[r2SCAN + SOC] 4H-SnSe2 (remark: The undoped crystal's own electrons and holes change the coefficient by 10 μV/K or more up to 10¹⁸ per cm³ at 600 K and up to 10¹⁹ at 900 K, and the second set's often at heavier doping and lower temperature too. Those values, of which some even have their sign reversed, hang on the gap, and on giving electrons and holes the same relaxation time. r2SCAN usually makes a gap too narrow. HSE06 gives these bands a gap of 1.03 eV): undoped a-axis Seebeck coefficient at 600 K = -510 μV/K, undoped a-axis Seebeck coefficient at 900 K = -365 μV/K, intrinsic Seebeck coefficient along the c axis at 600 K = -268 μV/K
[r2SCAN+rVV10 with HSE06 band edges] CdInPSe (R3m), C on P's site, in the growth that favours it most: formation energy E_f of the defect with charge 0 for a Fermi level at the top of the valence band = 3.45 eV, formation energy E_f of the defect with charge -1 for a Fermi level at the top of the valence band = 3.50 eV
[r2SCAN and r2SCAN+rVV10] Se2S (P1) (remark: signs depend on the cell's orientation): electronic contribution to the electro-optic coefficient r22 = -3.03 pm/V, electronic contribution to the electro-optic coefficient r11 = -0.79 pm/V, electronic contribution to the electro-optic coefficient r12 = -0.22 pm/V, electronic contribution to the electro-optic coefficient r33 = -0.37 pm/V, electronic contribution to the electro-optic coefficient r31 = -0.01 pm/V, electronic contribution to the electro-optic coefficient r51 = -0.28 pm/V
[r2SCAN] pseudocubic Si3P4 (P-43m, No. 215), (110) facet, outermost layer a half layer of SiP2, subsurface P: outward shift δz of outer Si atoms with respect to mid-slab = -1.53 angstrom
[PBEsol] hexagonal RuRhTa (P63/mmc, No. 194): lowest zone-center optical phonon frequency (negative if imaginary) = 71.46 cm^-1
[HSE06] monoclinic ZrO2, N_O–Ga_Zr center: Eb for Ga_Zr^{-} + N_O^{5+} -> (Ga_Zr–N_O)^{4+} (positive = bound) = 2.66 eV, Eb for Ga_Zr^{-} + N_O^{4+} -> (Ga_Zr–N_O)^{3+} (positive = bound) = 2.63 eV, Eb for Ga_Zr^{-} + N_O^{-} -> (Ga_Zr–N_O)^{2-} (positive = bound) = -0.05 eV
[r2SCAN] Sc4IrPd2 (R-3m): D(EF) = 0.37 per eV per atom
[r2SCAN] MgIn2S4 (Fd-3m), at 300 K: 100 × F_cubic/F_harmonic at classical thermal displacements = 19, four-phonon percentage of the total scattering rate of heat-carrying phonons = 8, percentage contribution of tunneling to thermal conductivity = 6